Q: What does DFT-r2SCAN give for Ti2Ni2Sn (space group No. 136)?
A: The energy above hull is 13 meV/atom, the cohesive energy is 4.88 eV/atom, the states at Fermi level is 0.46 per eV per atom, the unenhanced Sommerfeld coefficient is 5.40 mJ/(mol K²), the density is 7.51 g/cm³ and the formation energy with spin-orbit coupling is -0.495 eV/atom.

Task: estimate the DFT-PBEsol result for ZrNH (space group No. 216).
Answer: lowest optical phonon at the zone centre (negative if imaginary) 353.8 cm⁻¹, mean linear thermal expansion coefficient at 300 K 6.270 10⁻⁶/K, mean Grüneisen parameter at 300 K 1.669, heat capacity at constant pressure at 300 K 43.02 J/(mol K) and entropy at 298.15 K 40.29 J/(mol K)

Q: What does DFT-r2SCAN give for Fe3ZnC (space group No. 166)?
A: The energy above hull is 97 meV/atom, the cohesive energy is 4.53 eV/atom, the states at Fermi level is 0.34 per eV per atom, the unenhanced Sommerfeld coefficient is 3.95 mJ/(mol K²) and the density is 7.18 g/cm³.

Q: What does DFT-r2SCAN give for α-Pt2Si?
A: The isochoric heat capacity (50 K) is 22.5 J/(mol K), the isochoric heat capacity (100 K) is 44.1 J/(mol K), the isochoric heat capacity (200 K) is 62.4 J/(mol K), the isochoric heat capacity (298 K) is 68.4 J/(mol K), the isochoric heat capacity (600 K) is 73.2 J/(mol K) and the isochoric heat capacity (1000 K) is 74.1 J/(mol K).

Task: estimate the PBEsol+DMFT result for Ti2Sn (space group I4/mmm).
Answer: electronic heat capacity coefficient γ 9.897 mJ/(mol K²)

Task: estimate the DFT-r2SCAN result for Hf6CoSn2 (space group P-62m).
Answer: energy above hull 0.0 meV/atom, cohesive energy 5.87 eV/atom, states at Fermi level 0.64 per eV per atom, unenhanced Sommerfeld coefficient 13.59 mJ/(mol K²), density 12.28 g/cm³ and formation energy with spin-orbit coupling -0.387 eV/atom

Task: estimate the PBEsol+DMFT result for AgAuNiSn (space group No. 156) (10 GPa).
Answer: electronic heat capacity coefficient γ 3.928 mJ/(mol K²)

Q: What does PBEsol+DMFT give for Mo2SSeTe2 (space group No. 156)?
A: The electronic heat capacity coefficient γ is 1.728 mJ/(mol K²).

Task: estimate the DFT-r2SCAN result for Ti2RhAu6 (space group No. 12).
Answer: energy above hull 53 meV/atom, cohesive energy 4.27 eV/atom, states at Fermi level 0.47 per eV per atom, unenhanced Sommerfeld coefficient 10.08 mJ/(mol K²), density 15.38 g/cm³ and formation energy with spin-orbit coupling -0.365 eV/atom

Q: What does r2SCAN+rVV10 give for WOI2Br2 (space group No. 12)?
A: The energy above hull is 1 meV/atom, the cohesive energy is 3.67 eV/atom, the states at Fermi level is 0.05 per eV per atom, the unenhanced Sommerfeld coefficient is 0.66 mJ/(mol K²), the density is 6.00 g/cm³ and the formation energy with spin-orbit coupling is -0.814 eV/atom.

Q: What does DFT-r2SCAN give for ScZr6Zn2 (space group No. 12)?
A: The energy above hull is 65 meV/atom, the cohesive energy is 4.67 eV/atom, the states at Fermi level is 0.88 per eV per atom, the unenhanced Sommerfeld coefficient is 18.72 mJ/(mol K²) and the density is 6.23 g/cm³.

Task: estimate the DFT-r2SCAN result for amorphous Co53Hf18Ni17Fe12 (remark: a learned potential made the glass).
Answer: vibrational entropy at 300 K 3.87 k_B per atom and zero-point energy 33.3 meV/atom

Task: estimate the DFT-r2SCAN result for ε-TaN (space group No. 189).
Answer: vibrational entropy (50 K) 1.6 J/(mol K), vibrational entropy (100 K) 8.6 J/(mol K), vibrational entropy (200 K) 23.4 J/(mol K), vibrational entropy (298 K) 36.0 J/(mol K), vibrational entropy (600 K) 64.8 J/(mol K) and vibrational entropy (1000 K) 88.8 J/(mol K)
Measurements on TaN (phase not stated) find a standard entropy of 42.677 J/(mol K) (298 K).

Q: What does PBEsol+DMFT give for LaRuGe (space group No. 129)?
A: The electronic heat capacity coefficient γ is 5.466 mJ/(mol K²).

Task: estimate the r2SCAN+rVV10 result for melt-quenched amorphous Te32Se24Sb22S22 (remark: a learned potential made the glass).
Answer: vibrational entropy at 300 K 5.33 k_B per atom and zero-point energy 23.6 meV/atom

Task: estimate the r2SCAN, harmonic, at constant volume result for Sr2Pd2Cd (space group No. 71).
Answer: harmonic heat capacity at 298 K by r2SCAN 122.5 J/(mol K)